Computed values

Within r2SCAN+rVV10 with HSE06 band edges, monolayer PtSeS stacked on monolayer Mo0.25W0.75Te2 is found to have a barrier height for electrons going from Mo0.25W0.75Te2 to PtSeS of -0.847 eV.